First-principles data

Formula	Symmetry	Functional	Unit cell volume [Å³]	Number of atoms in the cell
Ti₃Pt₂Al	P4/mmm, #123	DFT-PBEsol	91.46	6